Computed values

Calculations on RbMoBr3Cl3 (space group Cm) with r²SCAN+U+rVV10 yield an avg. Bader vol. (Rb) of 27.9 Å3, an avg. Bader vol. (Mo) of 12.1 Å3, an avg. Bader vol. (Br) of 35.1 Å3 and an avg. Bader vol. (Cl) of 30.7 Å3. Calculations on Ti3AuCN (space group P-3m1) with DFT-r2SCAN yield an avg. Bader vol. (Ti) of 8.8 Å3, an avg. Bader vol. (Au) of 23.5 Å3, an avg. Bader vol. (C) of 12.7 Å3 and an avg. Bader vol. (N) of 11.5 Å3. Calculations on Hf2NiRh (space group P21/m) with DFT-r2SCAN yield an avg. Bader vol. (Hf) of 14.0 Å3, an avg. Bader vol. (Ni) of 17.3 Å3 and an avg. Bader vol. (Rh) of 22.2 Å3. With DFT-r2SCAN, we obtain for Y6Ga2O (space group P21/c) an avg. Bader vol. (Y) of 22.2 Å3, an avg. Bader vol. (Ga) of 38.2 Å3 and an avg. Bader vol. (O) of 14.5 Å3. Calculations on Rb3CaMn2Cl9 (space group P-3m1) with r²SCAN+U+rVV10 yield an avg. Bader vol. (Rb) of 28.9 Å3, an avg. Bader vol. (Ca) of 12.4 Å3, an avg. Bader vol. (Mn) of 11.0 Å3 and an avg. Bader vol. (Cl) of 31.5 Å3. Calculations on MgZn10In (space group Pmmm) with DFT-r2SCAN yield an avg. Bader vol. (Mg) of 7.4 Å3, an avg. Bader vol. (Zn) of 16.6 Å3 and an avg. Bader vol. (In) of 23.8 Å3. With r²SCAN+rVV10, we obtain for germanium difluoride (space group C2/c) an avg. Bader vol. (Ge) of 18.0 Å3 and an avg. Bader vol. (F) of 14.0 Å3. Calculations on CrCo5Ga4 (space group P4/mmm) with DFT-r2SCAN yield an avg. Bader vol. (Cr) of 10.0 Å3, an avg. Bader vol. (Co) of 12.0 Å3 and an avg. Bader vol. (Ga) of 11.5 Å3.